| Crystal | Symmetry | Method | Remark | Result |
|---|---|---|---|---|
| CrCo3 | No. 139 | MVS | doubtful | density of states within about 0.2 eV of the Fermi energy 1.024 states/eV per atom; mean Fermi velocity ⟨vF⟩ 3.170 10⁵ m/s; DOS spin polarization near EF -67.03 %; highest spin magnetic moment among all atomic sites 2.666 μ_B |
| C18H20CuN4O6 | No. 2 | r2SCAN+rVV10 | - | ratio of bulk to shear moduli (K/G) 2.44; vl 3.68 km/s; transverse elastic wave velocity vt 1.89 km/s; Debye velocity 2.12 km/s; ΘD 300 K; amorphous limit of the lattice thermal conductivity 0.94 W m-1 K-1 |